DFT results

* TaNb3C4 (space group Cmmm): r2SCAN electrical resistivity of a square nanowire 8 nm wide at 300 K (r2SCAN) 29.2 μΩ-cm
* CrRhTe4 (space group P2/m): r²SCAN+rVV10 N_3d(EF) of Cr in states/(eV·Cr atom) 0.28, N_4d(EF) of Rh in states/(eV·Rh atom) 0.47, N_5s(EF) of Te in states/(eV·Te atom) 0.013, N_5p(EF) of Te in states/(eV·Te atom) 0.52